Q: What does r²SCAN give for ZrMn6Ge6 in P6/mmm?
A: The formation energy from the elements is -0.28 eV per atom.

Q: What does MS2 give for ZrTaW2C4 in C2/m, monoclinic (remark: doubtful: it includes the strain energy of another functional's geometry)?
A: The formation energy from the elements is -0.30 eV per atom.

Task: estimate the r²SCAN result for Pd6ZnAl3 in P2_1/m, monoclinic.
Answer: formation energy from the elements -0.75 eV per atom

Task: estimate the r²SCAN result for Mg14InGa in P4/mmm.
Answer: formation energy from the elements -0.03 eV per atom

Task: estimate the PBEsol result for InAl5PAs5 in P3m1, trigonal.
Answer: formation energy from the elements -0.39 eV per atom

Q: What does LDA give for Ru3CuAl6 in Amm2, orthorhombic (remark: doubtful: it includes the strain energy of another functional's geometry)?
A: The formation energy from the elements is -0.54 eV per atom.

Q: What does GAM give for Ca3AgGa2 in P4/mmm, tetragonal?
A: The formation energy from the elements is -0.26 eV per atom.

Q: What does r²SCAN give for Hf3Rh2Pd2 in C2/m?
A: The formation energy from the elements is -0.80 eV per atom.

Q: What does r2SCAN+U+rVV10 give for RbSrFeBr5 in C2/c, monoclinic?
A: The formation energy from the elements is -1.67 eV per atom.

Q: What does r²SCAN give for MgRh2Te in P4/mmm?
A: The formation energy from the elements is -0.36 eV per atom.

Q: What does r²SCAN give for Mn20Al3C6 in Fm-3m, cubic?
A: The formation energy from the elements is -0.03 eV per atom.

Q: What does r2SCAN+rVV10 give for PbLa2Br2 in R-3m, rhombohedral?
A: The formation energy from the elements is -1.60 eV per atom.

Task: estimate the LDA result for a two-dimensional (2D) nanosheet of WReSSe3 in Pmn2_1, orthorhombic (1 layer) (remark: doubtful: it includes the strain energy of another functional's geometry).
Answer: formation energy from the elements -0.40 eV per atom

Task: estimate the r²SCAN result for Sc2TaCo3 in Cmmm, orthorhombic.
Answer: formation energy from the elements -0.30 eV per atom

Q: What does r²SCAN give for MnRh5In4 in P4/mmm, tetragonal?
A: The formation energy from the elements is -0.52 eV per atom.

Task: estimate the PBEsol result for Al3AsSb2 in P3m1, trigonal.
Answer: formation energy from the elements -0.18 eV per atom

Q: What does r2SCAN+rVV10 give for Cs6H3ClF2 in C2/m?
A: The formation energy from the elements is -1.48 eV per atom.

Task: estimate the PBEsol result for AlHf2TaO8 in I-42m, tetragonal.
Answer: formation energy from the elements -3.21 eV per atom

Q: What does LDA give for Y2Au2Ga in Cmmm (remark: doubtful: it includes the strain energy of another functional's geometry)?
A: The formation energy from the elements is -0.78 eV per atom.

Q: What does PBEsol give for Sn2ZnSSe2 in P3m1, trigonal?
A: The formation energy from the elements is -0.38 eV per atom.

Q: What does r²SCAN give for Zn2TaN3 in Cmc2_1, orthorhombic?
A: The formation energy from the elements is -0.69 eV per atom.

Q: What does HSE06 give for Ra2YMoO6 in Fm-3m?
A: The formation energy from the elements is -2.75 eV per atom.

Task: estimate the r²SCAN result for TlAcNb2O7 in P4/mmm.
Answer: formation energy from the elements -2.90 eV per atom

Q: What does r2SCAN+rVV10 give for C23H28NO3P in P1, triclinic?
A: The formation energy from the elements is -0.17 eV per atom.